DFT results

ZrIr2Zn (Fm-3m); r2SCAN; energy above the convex hull 0.0 meV per atom; cohesive energy (E_coh) 6.09 eV atom⁻¹; D(EF) 0.08 per eV per atom; unrenormalised electronic heat capacity coefficient 0.72 mJ/(mol K²); theoretical density 14.36 g/cm³; formation enthalpy with spin-orbit coupling -0.713 eV atom⁻¹
Mo50Ni50 metallic glass; r2SCAN (remark: a learned potential made the glass; some cells are partly ordered); vibrational entropy S_vib at 300 K 3.85 k_B per atom; zero-point energy 33.2 meV per atom
NiRuZnAl (F-43m); r2SCAN; energy above the convex hull 62 meV per atom; cohesive energy (E_coh) 4.44 eV atom⁻¹; D(EF) 0.35 per eV per atom; unrenormalised electronic heat capacity coefficient 3.32 mJ/(mol K²); theoretical density 8.37 g/cm³
ordered Zr0.75Ti0.25Mn2 (P1); r2SCAN; energy above the convex hull 25 meV per atom; cohesive energy (E_coh) 4.10 eV atom⁻¹; D(EF) 0.80 per eV per atom; unrenormalised electronic heat capacity coefficient 5.70 mJ/(mol K²); theoretical density 6.56 g/cm³
ZrRuAg2 (I4/mmm); PBEsol+DMFT; Sommerfeld coefficient γ 3.868 mJ/(mol K²)
Cu2NiGeO4 (P2/m); r2SCAN+U; molar heat capacity at constant volume at 50 K 27.2 J/(mol K); molar heat capacity at constant volume at 100 K 63.2 J/(mol K); molar heat capacity at constant volume at 200 K 119.2 J/(mol K); molar heat capacity at constant volume at 298 K 151.2 J/(mol K); molar heat capacity at constant volume at 600 K 184.8 J/(mol K); molar heat capacity at constant volume at 1000 K 193.6 J/(mol K)
Ca2Cu3Si (Cm); r2SCAN; energy above the convex hull 48 meV per atom; cohesive energy (E_coh) 3.68 eV atom⁻¹; D(EF) 0.44 per eV per atom; unrenormalised electronic heat capacity coefficient 6.18 mJ/(mol K²); theoretical density 4.52 g/cm³
SrTiB4 (Cmmm); PBEsol+DMFT (remark: doubtful: the k-mesh, or the interpolation on it, may be too coarse); Sommerfeld coefficient γ 5.556 mJ/(mol K²)
Ag2GeSbS4 (Pmn21); r2SCAN; energy above the convex hull 118 meV per atom; cohesive energy (E_coh) 3.17 eV atom⁻¹; D(EF) 0.15 per eV per atom; unrenormalised electronic heat capacity coefficient 2.88 mJ/(mol K²); theoretical density 4.70 g/cm³; formation enthalpy with spin-orbit coupling -0.169 eV atom⁻¹
CoPtSe4 (C2/m), two-dimensional crystal, 1 layer; PBEsol+DMFT; Sommerfeld coefficient γ 8.070 mJ/(mol K²)
Ti6CrFe5N2 (Imma); PBEsol+DMFT at 600 K with a fixed double counting; DMFT magnetic-ion character of the band-edge states (lesser of the two edge values, 0 if there is no gap or a broad band defines it) 0.00 %; electronic heat capacity coefficient by DMFT 56 mJ/(mol K²)
Rh8Al (I4/mmm); r2SCAN; energy above the convex hull 72 meV per atom; cohesive energy (E_coh) 5.42 eV atom⁻¹; D(EF) 1.18 per eV per atom; unrenormalised electronic heat capacity coefficient 25.02 mJ/(mol K²); theoretical density 11.42 g/cm³
PtS2 (R-3m); r2SCAN+rVV10; vib. entropy (50 K) 6.9 J/(mol K); vib. entropy (100 K) 20.7 J/(mol K); vib. entropy (200 K) 51.0 J/(mol K); vib. entropy (298 K) 75.3 J/(mol K); vib. entropy (600 K) 123.9 J/(mol K); vib. entropy (1000 K) 161.4 J/(mol K); vs lab value: PtS2 (P-3m1): standard entropy = 74.7 J/(mol K) (298 K)
Fe3CoSi4 (R3); PBEsol+DMFT; Sommerfeld coefficient γ 36.952 mJ/(mol K²)
Pt3CuAl (Cmcm); r2SCAN; energy above the convex hull 12 meV per atom; cohesive energy (E_coh) 5.53 eV atom⁻¹; D(EF) 0.38 per eV per atom; unrenormalised electronic heat capacity coefficient 4.50 mJ/(mol K²); theoretical density 15.96 g/cm³; formation enthalpy with spin-orbit coupling -0.597 eV atom⁻¹
Co2AlSi (P4/mmm); PBEsol+DMFT; Sommerfeld coefficient γ 5.680 mJ/(mol K²)
ZrReSi2 (Pbam); r2SCAN; energy above the convex hull 46 meV per atom; cohesive energy (E_coh) 6.31 eV atom⁻¹; D(EF) 0.51 per eV per atom; unrenormalised electronic heat capacity coefficient 4.76 mJ/(mol K²); theoretical density 8.84 g/cm³; formation enthalpy with spin-orbit coupling -0.653 eV atom⁻¹
amorphous Hf54Sc46 oxynitride with 50% N; r2SCAN+rVV10 (remark: a learned potential made the glass); vibrational entropy S_vib at 300 K 2.35 k_B per atom; zero-point energy 68.0 meV per atom
Ni5AlSe2 (I4/mmm); PBEsol+DMFT; Sommerfeld coefficient γ 14.392 mJ/(mol K²)
TiRhPt6 (P4/mmm); r2SCAN; energy above the convex hull 55 meV per atom; cohesive energy (E_coh) 5.99 eV atom⁻¹; D(EF) 1.07 per eV per atom; unrenormalised electronic heat capacity coefficient 20.24 mJ/(mol K²); theoretical density 18.27 g/cm³; formation enthalpy with spin-orbit coupling -0.447 eV atom⁻¹
Co3CrN4 (I-42m); r2SCAN; energy above the convex hull 123 meV per atom; cohesive energy (E_coh) 4.70 eV atom⁻¹; D(EF) 0.29 per eV per atom; unrenormalised electronic heat capacity coefficient 5.36 mJ/(mol K²); theoretical density 5.92 g/cm³
RbGa7 (R-3m); r2SCAN; energy above the convex hull 0.0 meV per atom; cohesive energy (E_coh) 2.73 eV atom⁻¹; D(EF) 0.20 per eV per atom; unrenormalised electronic heat capacity coefficient 3.76 mJ/(mol K²); theoretical density 5.30 g/cm³
LaAu2GaAl (P4/nmm); r2SCAN; energy above the convex hull 0.0 meV per atom; cohesive energy (E_coh) 4.25 eV atom⁻¹; D(EF) 0.53 per eV per atom; unrenormalised electronic heat capacity coefficient 6.25 mJ/(mol K²); theoretical density 10.05 g/cm³; formation enthalpy with spin-orbit coupling -0.833 eV atom⁻¹
YbC2 (I4/mmm); r2SCAN; energy above the convex hull 3 meV per atom; cohesive energy (E_coh) 6.04 eV atom⁻¹; D(EF) 1.06 per eV per atom; unrenormalised electronic heat capacity coefficient 7.47 mJ/(mol K²); theoretical density 7.81 g/cm³; formation enthalpy with spin-orbit coupling -0.310 eV atom⁻¹; vs lab value: density = 8.097 g/cm³ (X-ray), formation enthalpy = -75.3 kJ/mol (298 K)
Ca2NiZn4Ga3 (P-4m2); r2SCAN; energy above the convex hull 93 meV per atom; cohesive energy (E_coh) 2.65 eV atom⁻¹; D(EF) 0.43 per eV per atom; unrenormalised electronic heat capacity coefficient 10.1 mJ/(mol K²); theoretical density 5.58 g/cm³
ZnCoO3 (C2/c); r2SCAN+U; vib. entropy (50 K) 4.5 J/(mol K); vib. entropy (100 K) 19.0 J/(mol K); vib. entropy (200 K) 52.5 J/(mol K); vib. entropy (298 K) 84.5 J/(mol K); vib. entropy (600 K) 157.0 J/(mol K); vib. entropy (1000 K) 217.0 J/(mol K)
Cr2MnIrN (Pmm2); r2SCAN; energy above the convex hull 132 meV per atom; cohesive energy (E_coh) 4.83 eV atom⁻¹; D(EF) 0.77 per eV per atom; unrenormalised electronic heat capacity coefficient 9.05 mJ/(mol K²); theoretical density 10.1 g/cm³; formation enthalpy with spin-orbit coupling -0.402 eV atom⁻¹
Zr66Ta34 metallic glass (at.%); r2SCAN (remark: a learned potential made the glass; some cells are partly ordered); total DOS at the Fermi level 1.1 per eV per atom; bare band specific-heat coefficient γb 3.1 ×10⁻⁴ k_B/K per atom
Na2Tl2B10O17 (C2/c); r2SCAN; vib. entropy (50 K) 81 J/(mol K); vib. entropy (100 K) 180 J/(mol K); vib. entropy (200 K) 353 J/(mol K); vib. entropy (298 K) 499 J/(mol K); vib. entropy (600 K) 868 J/(mol K); vib. entropy (1000 K) 1209 J/(mol K)
CoInGe (Pnma); PBEsol+DMFT at 600 K with a fixed double counting; DMFT magnetic-ion character of the band-edge states (lesser of the two edge values, 0 if there is no gap or a broad band defines it) 0.00 %; electronic heat capacity coefficient by DMFT 7.08 mJ/(mol K²)
Zr2Co3Ge2 (R3m); r2SCAN; energy above the convex hull 100 meV per atom; cohesive energy (E_coh) 5.24 eV atom⁻¹; D(EF) 0.59 per eV per atom; unrenormalised electronic heat capacity coefficient 9.73 mJ/(mol K²); theoretical density 8.02 g/cm³
Zr3NiLiCuAl3 (P-62c), at 6 GPa; PBEsol+DMFT; Sommerfeld coefficient γ 11.646 mJ/(mol K²)